First-principles data

AuBiTe2 (R-3m) was studied in rev-vdW-DF2, where its bulk modulus equals 59 GPa.